With r2SCAN+rVV10 with HSE06 band edges, we obtain for monolayer GaSe stacked on monolayer BiI₃ (remark: this method failed a lab check: barrier for holes) a hole barrier from the lower sheet into the upper of -0.468 eV.